First-principles data

crystal	method	energy above hull (E_hull) [meV atom⁻¹]	cohesive energy of the solid [eV atom⁻¹]	density [g/cm3]	experiment
β-zirconium molybdate	r²SCAN	0.0	6.14	4.75	density = 4.771 g/cm³ (monoclinic, powder, X-ray density, X-ray diffraction)